Simulation summary

r2SCAN meta-GGA run on TaBO4 (I41/amd) finished: conventional cell volume (Z = 4) = 212.2 Å³, volume per atom = 8.840 Å³
DFT (PBE) run on ordered Mg2.5Zn0.5Ga0.5Al1.5O6 (Cm, no. 8) finished: conventional cell volume (44 atoms) = 482.7 Å³, volume per atom = 10.97 Å³
MACE-MPA-0+D3(BJ) (machine-learned potential) run on Be2Mg2OTe3 (P-4m2, no. 115) finished: conventional cell volume = 166.4 Å³, number of formula units Z = 1, volume per atom = 20.80 Å³
r2SCAN meta-GGA run on CePtGe (Pmmn, no. 59) finished: conventional cell volume (24 atoms) = 500.9 Å³, volume per atom = 20.87 Å³